Computed values

| Crystal | Space group | System | Method | Remark | Mean Au–Au bond distance in the given structure [angstrom] | Average length of the gold–aluminum bonds in this structure [angstrom] | Mean Al–Al bond distance in the given structure [angstrom] |
|---|---|---|---|---|---|---|---|
| Au0.746Al0.254 | Fm-3m | random alloy | r2SCAN meta-GGA | The cell didn't keep the structure that is given, since its atoms lie 0.47 Å (rms) from their sites, so its values are those of a distorted form | 3.02 | 2.82 | 3.20 |